With r2SCAN+U+rVV10, we obtain for MoBr₂F (Cmcm, no. 63) a total spin moment per formula unit of 0.00 μB.

Calculations on bracewellite (chromium(III) oxyhydroxide) with r2SCAN+U+rVV10 yield a total spin moment per formula unit of 3.0 μB.

Calculations on WHI₂ (Cmcm, no. 63) with r2SCAN+U+rVV10 yield a total spin moment per formula unit of 0.00 μB.

Calculations on LiRu6P4 (P-6m2) with DFT-r2SCAN yield a total spin moment per formula unit of 0.00 μB.

Calculations on SnTa2O6 (C2/c) with r2SCANh yield a total spin moment per formula unit of 0.00 μB.

With r2SCAN+U+rVV10, we obtain for Li₂PbMoCl₈ (P-1, no. 2) a total spin moment per formula unit of 0.00 μB.

Calculations on LaTiGe (P4/nmm) with DFT-PBEsol (remark: the magnetic order is undecided) yield a total spin moment per formula unit of 0.19 μB.

Calculations on 1T-titanium disulphide (P-3m1, no. 164) with r2SCAN+rVV10 yield a total spin moment per formula unit of 0.00 μB.

Calculations on Ni₆Pt₂Ge (C2/m, no. 12) with DFT-r2SCAN yield a total spin moment per formula unit of 3.83 μB.

With r2SCAN+U, we obtain for Rb₂PuO₂F₄ (C2/m, no. 12) a total spin moment per formula unit of 2.00 μB.

With DFT-PBEsol, we obtain for FeNi5 (P-6m2) (remark: another spin order may be lower) a total spin moment per formula unit of 5.59 μB.

Calculations on Ta₂AsTe (P-6m2, no. 187) with r2SCAN+rVV10 yield a total spin moment per formula unit of 0.00 μB.

With DFT-r2SCAN, we obtain for GeTeSe (I2₁2₁2₁, no. 24) a total spin moment per formula unit of 0.00 μB.

Calculations on Na2MgCoF7 (Imma) with DFT-r2SCAN yield a total spin moment per formula unit of 0.00 μB.

Calculations on Zn₂Al₂SnAs₄Se (I-4m2, no. 119) with DFT-r2SCAN yield a total spin moment per formula unit of 0.00 μB.

Calculations on BaCo₂O₄ (I-4, no. 82) with r2SCAN+U yield a total spin moment per formula unit of 0.00 μB.

Calculations on La2RuSi (R3m) with r2SCAN+rVV10 yield a total spin moment per formula unit of 0.19 μB.

With SCAN+rVV10, we obtain for Ru₃Si (Fm-3m, no. 225) a total spin moment per formula unit of 2.66 μB.

Calculations on Ta₃Si₂N₆ (P6₃/mmc, no. 194) with DFT-r2SCAN yield a total spin moment per formula unit of 0.00 μB.

Calculations on SnO(CO₃) (Amm2, no. 38) with r2SCAN+rVV10 yield a total spin moment per formula unit of 0.00 μB.

With DFT-r2SCAN, we obtain for BC₃N (R3m, no. 160) a total spin moment per formula unit of 0.00 μB.

Calculations on Tc₂FeCo (F-43m, no. 216) with DFT-r2SCAN yield a total spin moment per formula unit of 6.4 μB.

With DFT-r2SCAN, we obtain for ReMnB (P6222) a total spin moment per formula unit of 0.00 μB.

Calculations on K2BaI4 (Fd-3m) with DFT-r2SCAN yield a total spin moment per formula unit of 0.00 μB.

Calculations on CaAlSi (I41md) with DFT-r2SCAN yield a total spin moment per formula unit of 0.00 μB.

Calculations on Th₂BiP (R-3m, no. 166) with DFT-r2SCAN yield a total spin moment per formula unit of 0.00 μB.

Calculations on GaTi₆N₃ (P2₁/m, no. 11) with DFT-r2SCAN yield a total spin moment per formula unit of 0.00 μB.

With DFT (LDA), we obtain for Rh₃Cu₂Ag₂ (Cmcm, no. 63) a total spin moment per formula unit of 0.00 μB.

Calculations on CrMnNi₁₄ (P4/mmm, no. 123) with DFT-r2SCAN yield a total spin moment per formula unit of 16.11 μB.

With HSE06+D3, we obtain for Zn₃BeS₄ (R3m, no. 160) a total spin moment per formula unit of 0.00 μB.

Calculations on BaSr₂Sb₂ (P-3m1, no. 164) with DFT-PBE yield a total spin moment per formula unit of 0.00 μB.

With r2SCAN+U, we obtain for Cs₂Mn₃F₈ (P-3m1, no. 164) (remark: the magnetic order is undecided) a total spin moment per formula unit of 5.00 μB.